Simulation summary

CuPO2 (I-42d)
functional: optB88-vdW
cell volume V (16 atoms): 193.0 Å³

3C-barium ruthenium trioxide
functional: r²SCAN
remark: doubtful
unit cell volume (5 atoms): 65.21 Å³

TbSCl (P4/nmm)
functional: PBEsol+U
unit cell volume (Z = 2): 123.3 Å³

vanadium monophosphide (I41md, #109)
functional: GAM
volume of the conventional unit cell: 95.59 Å³
number of atoms in the cell: 8
volume per atom: 11.95 Å³